Calculated properties

r2SCAN predicts that Rh<sub>2</sub>Co<sub>7</sub>Fe in P-1 has an E<sub>f</sub> of 0.00 eV atom⁻¹.
revTPSS predicts that Ba3Y2MoO9 in P-3m1 (remark: doubtful: it includes the strain energy of another functional's geometry) has an E<sub>f</sub> of -2.95 eV atom⁻¹.